PdCd2Ga (F-43m) was studied in r2SCAN meta-GGA, where its magnetic moment equals 0.00 μB/formula unit. GaAl4N5 (P6_3mc) was studied in r²SCAN+rVV10, where its magnetic moment equals 0.00 μB/formula unit. Ca2NiTeO6 (P21/c) was studied in r²SCAN+U+rVV10, where its magnetic moment equals 0.00 μB/formula unit. CaMg3O4 (Pm-3m) was studied in r2SCAN meta-GGA, where its magnetic moment equals 0.00 μB/formula unit. Within r2SCAN meta-GGA, Mn3Co2RuAs3 (Amm2) is found to have a magnetic moment of 12.6 μB/formula unit. Within GGA-PBE, Zr2FeAl (Pbcm) is found to have a magnetic moment of 0.00 μB/formula unit. Re3CN (P63mc) was studied in r2SCAN meta-GGA, where its magnetic moment equals 0.00 μB/formula unit. Gd3CuO6 (R-3) was studied in r²SCAN+U+rVV10 (remark: the magnetic order is undecided), where its magnetic moment equals 19.0 μB/formula unit. Within r²SCAN+rVV10, Mn2PSe (C2) is found to have a magnetic moment of 0.00 μB/formula unit. Ag12GaIr11S24 (P-3m1) was studied in r²SCANh, where its magnetic moment equals 0.00 μB/formula unit. YbFe6Ge6 (P6/mmm) was studied in r2SCAN meta-GGA, where its magnetic moment equals 0.00 μB/formula unit. TaCo2Al (Fm-3m) was studied in WC, where its magnetic moment equals 1.96 μB/formula unit. Within RPBE, LaOs3Pb2 (P6/mmm) (remark: doubtful; another spin order may be lower) is found to have a magnetic moment of 0.59 μB/formula unit. MgV2O6 (I4/mmm) was studied in GGA-PBE, where its magnetic moment equals 0.00 μB/formula unit. InSbO4 (I4_1md) was studied in r2SCAN meta-GGA, where its magnetic moment equals 0.00 μB/formula unit. Within GGA-PBEsol, Cr6CoRh (P-4m2) (remark: doubtful; another spin order may be lower) is found to have a magnetic moment of 1.19 μB/formula unit. NaAlTe2 (I-42d) was studied in HSE06+D3, where its magnetic moment equals 0.00 μB/formula unit. MnV3O(OH)10·H2O (P1) was studied in r²SCAN+U+rVV10, where its magnetic moment equals 10.00 μB/formula unit. Within PBE+U, maricite-type AgMnVO4 is found to have a magnetic moment of 0.00 μB/formula unit. W7Co (Cmmm) was studied in GGA-PBEsol (remark: another spin order may be lower), where its magnetic moment equals 1.65 μB/formula unit. Sr2NiGa5Si (Pmmn) was studied in r2SCAN meta-GGA, where its magnetic moment equals 0.00 μB/formula unit. Within r2SCAN meta-GGA, CdMo6S8 (P-1) is found to have a magnetic moment of 0.00 μB/formula unit. Within r2SCAN meta-GGA, KSbSe2 (C2/c) is found to have a magnetic moment of 0.00 μB/formula unit. Cu5HgS4 (C2) was studied in r2SCAN meta-GGA, where its magnetic moment equals 0.00 μB/formula unit. K3U4O13 (Cmcm) was studied in r²SCAN+U, where its magnetic moment equals 1.0 μB/formula unit. PmPd2Au4 (I4/mmm) was studied in r2SCAN meta-GGA (remark: 4f moments left out), where its magnetic moment equals 0.00 μB/formula unit. CoSb2Te4 (R-3m) was studied in optB88-vdW (remark: another spin order may be lower), where its magnetic moment equals 0.68 μB/formula unit. RbFeCl3 (I4_132) was studied in r2SCAN meta-GGA, where its magnetic moment equals 0.00 μB/formula unit. LaTaO4 (C2/c) was studied in r2SCAN meta-GGA, where its magnetic moment equals 0.00 μB/formula unit. Ra3Mn2IrO9 (R-3m) was studied in r²SCAN+U, where its magnetic moment equals 5.00 μB/formula unit. Within r2SCAN meta-GGA, Bf-TiB is found to have a magnetic moment of 0.00 μB/formula unit. Within r²SCAN+rVV10, AsTeI (Pc) is found to have a magnetic moment of 0.00 μB/formula unit.